DFT-r2SCAN gives ZrUTl2O6 (Fm-3m) a number of 5f electrons per uranium atom in filled states of 2.4, a centre of gravity of the occupied U 5f states with respect to the top of the valence band of -2.92 eV, a number of 4d electrons per zirconium atom in filled states of 1.7, a centre of gravity of the occupied Zr 4d states with respect to the top of the valence band of -4.13 eV, a number of 2p electrons per oxygen atom in filled states of 4.7 and a centre of gravity of the occupied O 2p states with respect to the top of the valence band of -3.00 eV.
vdW-DF3-opt2 predicts that HfAg2BeS4 (I-42m) has a ΔE_f of -0.85 eV atom⁻¹.
r²SCAN+rVV10 gives MgPd(111) on InSe(0001) (P-6m2) (remark: this method failed a lab check: work of separation) an ideal work of separation (W_sep) of 0.78 J m⁻².
DFT-r2SCAN gives Al2AuIr2FeTi2 (P-4m2) a log-log slope of magnetic moment versus volume of 2.36 and a bulk modulus of elasticity of 195 GPa.
DFT-r2SCAN predicts that Ag3SbS2Se2 (P1) has a unit-cell parameter a of 5.896 angstrom, a b lattice parameter of 5.966 angstrom, a c lattice constant of 7.173 angstrom, a calculated density of 5.393 g/cm³, a mean nearest-neighbor separation of 2.479 angstrom and an average nearest-neighbor distance around Sb (CN = 4) of 2.460 angstrom.
DFT-r2SCAN gives BaPaO3 (Pm-3m) a Pugh's ductility index (B/G) of 2.24, a longitudinal speed of sound of 5.10 km s⁻¹, a transverse speed of sound of 2.70 km s⁻¹, a Debye sound velocity v_D of 3.02 km s⁻¹, a Debye characteristic temperature of 342 K and a minimum phonon thermal conductivity of 0.85 W/mK.
DFT-r2SCAN predicts that Zn2Au2Pd (R-3m) has a mean atomic volume of 15.4 A^3/atom.
DFT-PBEsol predicts that Cu2Ga4S6IBr (P1) (at 1.5 GPa) (remark: doubtful: two programs disagree under PBEsol) has a hole effective mass (harmonic mean over directions) of 0.967 mₑ.
DFT-HSE06 gives Tl2PbBeCl6 (R3) a computed electronic band gap of 4.75 eV.
SCAN predicts that NiRuTaW (Pmmm) (in the WMoRuNi lattice) has a magnetic moment of 0.00 μ_B/atom.
vdW-DF2 predicts that HgCd2Mg3Te6 (Cm) (remark: doubtful: it includes the strain energy of another functional's geometry) has a ΔE_f of -0.62 eV atom⁻¹.
DFT-r2SCAN predicts that Ga2InAgLa (I-4m2) has a modulus of elasticity in shear of 47.5 GPa, a Young's modulus of 118 GPa, a Poisson's ratio ν of 0.24, a calculated density of 7.60 g/cm³, a bulk modulus of elasticity of 76.7 GPa and a Ranganathan–Ostoja-Starzewski anisotropy index of 0.13.
DFT-r2SCAN predicts that L12 AlZr3 has a Drude plasma frequency of 3.7 eV, a Fermi velocity v_F (rms) of 0.41 ×10⁶ m/s, a Fermi-level density of states g(E_F) summed over spin of 0.67 per eV per atom, an electron–phonon coupling constant λ of 0.45, an electron-phonon coupling parameter for transport of 0.44 and a phonon energy at 50% of the integrated transport EPC strength λ_tr of 17 meV.
DFT-r2SCAN predicts that PuLi2PN (I4/mcm) has a V_zz(Li) of -0.196 ×10²¹ V/m², an electric field gradient asymmetry η at the lithium nucleus of 0.14, a magnitude of e²qQ/h at the Li site of 0.189 MHz, a highest ν_NQR(Li) of 0.095 MHz, a V_zz(P) of 0.93 ×10²¹ V/m² and an electric field gradient asymmetry η at the phosphorus nucleus of 0.10.
r²SCAN+rVV10 predicts that SnY6Ge2Te3 (C2/m) has an Y-4d N(E_F) per eV per Y atom of 0.16, a Sn-5s N(E_F) per eV per Sn atom of 0.00, a Sn-5p N(E_F) per eV per Sn atom of 0.21, a Ge-4s N(E_F) per eV per Ge atom of 0.00, a Ge-4p N(E_F) per eV per Ge atom of 0.095 and a Te-5s N(E_F) per eV per Te atom of 0.001.
revTPSS gives Cu6ScY (P4/mmm) a mean atomic volume of 14.6 A^3/atom.